First-principles data

NH4SbCl6 (C2/c) / r²SCAN+rVV10 / average Bader volume of N 15.9 Å³ / average Bader volume of H 3.0 Å³ / average Bader volume of Sb 12.2 Å³ / average Bader volume of Cl 29.5 Å³